{"formula": "Pb2CoTeO6", "sg": "R-3, #148", "xc": "GGA-PBEsol", "conventional cell volume (hexagonal axes) [Å³]": 380.6, "number of formula units Z": 3}
{"formula": "Fr2NbSeCl5", "sg": "I4mm, #107", "xc": "r2SCAN+D3(BJ)-ATM", "conventional cell volume [Å³]": 583.1, "number of formula units Z": 2, "volume per atom [Å³]": 32.40}
{"formula": "Li4CuNCl2", "sg": "Immm, #71", "xc": "MACE-MPA-0+D3(BJ) (machine-learned potential)", "conventional cell volume [Å³]": 240.4, "number of atoms in the cell": 16}
{"formula": "CdMg3Se2STe", "sg": "Cm, #8", "xc": "HSE", "unit cell volume (16 atoms) [Å³]": 441.5, "volume per atom [Å³]": 27.59}